Simulation summary

Calculations on orthorhombic tridymite (SiO₂) (C222₁) with non-SCC DFTB (tight binding) yield a volume of the conventional unit cell (24 atoms) of 333.7 Å³ and a volume per atom of 13.91 Å³.
Calculations on Mg₂Rh₅GeB₂ (P4/mbm) with r2SCAN meta-GGA yield a conventional cell volume of 253.2 Å³ and a number of atoms in the cell of 20.